DFT results

Formula	Space group	System	Theory	Remark	E_f [eV per atom]	expt.
SrO₃	#41	-	r2SCAN	-	-1.51	-
Zr₂FeCo₃	#166	-	PBE	-	-0.33	-
SrIrAs	#62	-	r²SCAN+rVV10	-	-0.75	-
RbInSe2	I4/mcm	-	r²SCAN+rVV10	-	-1.11	-
scheelite-type rubidium perrhenate	-	-	r2SCAN	-	-2.05	formation enthalpy -256.9 kcal/mol (298 K)
PdNiGe₂	#26	-	r2SCAN	doubtful: it includes the strain energy of another functional's geometry	-0.34	-
ThInPo	#139	-	r2SCAN	-	-0.78	-
TiTaCu₂	#187	-	r2SCAN	-	0.23	-
KMn₄O₈	#12	-	r²SCAN+U	-	-1.93	-
NaInSn₆	#225	-	r2SCAN	-	0.07	-
Mo₂AsSb	#187	-	r2SCAN	-	0.00	-
CsCuThSe₃	#11	-	r2SCAN	-	-1.53	-
Hf₃VN₄	#221	-	PBEsol	not the ground state	-1.66	-
Mg₂CoH₆	#225	-	PBE	-	-0.20	-
Cs₄ZnSbCl₃	#129	-	r²SCAN+rVV10	-	-1.68	-
Si2O3Br2	I41	-	r2SCAN	-	-2.23	-
TiAlN2	P4/nmm	-	r2SCAN	-	-1.69	-
LaRhGa3	I4mm	-	r2SCAN	-	-0.77	-
Li₂H₂SeS	#26	-	r2SCAN	-	-0.80	-
TlZnMoO₄(OH)	#19	-	r2SCAN	-	-1.68	-
cesium lead fluoride	#1	-	r²SCAN+rVV10	-	-2.73	-
indium oxyhydroxide	#31	-	optB86b-vdW	-	-1.50	-
AuGaTe	#160	-	r2SCAN	-	-0.12	-
Sc₂Ti₃Ni₉In₅	#5	-	r2SCAN	-	-0.40	-
cesium lithium sulfate	#216	-	r2SCAN	-	-2.05	-
SrHfN₂	#129	-	r2SCAN	-	-1.62	-
NaSc₄Se₅	#71	-	r²SCAN+rVV10	-	-1.83	-
KHoTi₂O₆	#6	without spin polarization	r2SCAN	-	-3.29	-
Mn₆Au₂Sn	#139	-	r2SCAN	-	-0.22	-
CuBe₂BS₄	#82	-	HSE06	-	-0.79	-
LaYRu₆B₄	#191	-	PBEsol	-	-0.44	-
CaAg₅P	#129	-	r2SCAN	-	-0.33	-